{"formula": "AgCuInGaTe4", "sg": "I-4, no. 82", "xc": "r2SCAN", "unit cell volume [Å³]": 488.0, "number of atoms in the cell": 16}
{"formula": "Hf4Sn2Bi5Sb", "sg": "Fmm2, no. 42", "xc": "PBEsol", "unit cell volume [Å³]": 1193, "number of atoms in the cell": 48}
{"formula": "MnCoSi", "sg": "P63/mmc, no. 194", "xc": "PBEsol", "unit-cell volume (6 atoms) [Å³]": 65.87, "volume per atom [Å³]": 10.98}
{"formula": "In4TeSe2", "sg": "Pnnm, no. 58", "xc": "r2SCAN+rVV10", "unit cell volume (Z = 4) [Å³]": 817.0}
{"formula": "MgHfTe2", "sg": "P63/mmc, no. 194", "xc": "mBEEF", "volume of the conventional unit cell (8 atoms) [Å³]": 195.0}
{"formula": "Rb2PdHg2Cl8", "sg": "C2/m, no. 12", "xc": "r2SCAN+D3(BJ)-ATM", "unit-cell volume [Å³]": 713.7, "number of atoms in the cell": 26}
{"formula": "BaPd2Sn", "sg": "R-3m, no. 166", "xc": "PBEsol", "cell volume V (hexagonal axes) [Å³]": 301.1, "number of atoms in the cell": 12}
{"formula": "Hf2TaNbC4", "sg": "P2/m, no. 10", "xc": "PBE", "unit cell volume [Å³]": 94.63, "number of formula units Z": 1}
{"formula": "InB3N4", "sg": "P-43m", "xc": "PET-OMat-S (machine-learned potential)", "conventional cell volume [Å³]": 65.33, "number of atoms in the cell": 8}
{"formula": "Y4AuAsSe2", "sg": "Imma, no. 74", "xc": "PBEsol", "volume of the conventional unit cell (32 atoms) [Å³]": 765.6}
{"formula": "AgCu2SiS4", "sg": "I-42m, no. 121", "xc": "PET-MAD-S 1.6 (machine-learned potential)", "cell volume V (Z = 2) [Å³]": 299.1}
{"formula": "Li11O6", "sg": "P63/mmc, no. 194", "xc": "r2SCAN", "volume of the conventional unit cell (34 atoms) [Å³]": 275.4}
{"formula": "MoNi14Cu", "sg": "P4/mmm, no. 123", "xc": "r2SCAN", "volume of the conventional unit cell (16 atoms) [Å³]": 173.4, "volume per atom [Å³]": 10.84}
{"formula": "Ga3Al5Sb7As", "sg": "R3m, no. 160", "xc": "PET-MAD-S 1.6+D3(BJ) (machine-learned potential)", "unit cell volume (hexagonal axes) [Å³]": 1344, "number of formula units Z": 3}
{"formula": "CrC6O6", "sg": "Pnma, no. 62", "xc": "PET-OMATPES (a learned potential that was trained on r2SCAN), at its own relaxed structure and not DFT's", "unit cell volume (Z = 4) [Å³]": 787.8}
{"formula": "IrRhPt4Al4", "sg": "C2/m, no. 12", "xc": "MACE-MPA-0 (machine-learned potential)", "volume of the unit cell (20 atoms) [Å³]": 309.7}
{"formula": "beta-NiNb2O6", "xc": "r2SCAN+U", "conventional cell volume [Å³]": 410.8, "number of atoms in the cell": 36}
{"formula": "Ho2CuSb4", "sg": "P-4m2, no. 115", "xc": "r2SCAN+rVV10", "volume of the conventional unit cell (Z = 1) [Å³]": 171.7, "volume per atom [Å³]": 24.53}
{"formula": "CrCo3", "sg": "Pm-3m, no. 221", "xc": "HSE06", "cell volume V (Z = 1) [Å³]": 51.06}
{"formula": "Mo2ZrSi2", "sg": "I4/mmm, no. 139", "xc": "SevenNet-l3i5 (machine-learned potential)", "unit cell volume [Å³]": 166.9, "number of formula units Z": 2}
{"formula": "Mg2ZrO3", "sg": "P63/mmc, no. 194", "xc": "r2SCAN", "unit cell volume [Å³]": 123.5, "number of formula units Z": 2}
{"formula": "Tb4TaAl12", "sg": "Im-3m, no. 229", "xc": "r2SCAN", "unit-cell volume (Z = 2) [Å³]": 666.7}
{"formula": "AuSn2", "sg": "Pnnm", "xc": "r2SCAN", "cell volume [Å³]": 152.0, "number of formula units Z": 2}
{"formula": "HgCd4Te5", "sg": "R3m, no. 160", "xc": "HSE06+D3", "unit cell volume (hexagonal axes) [Å³]": 1005, "number of formula units Z": 3}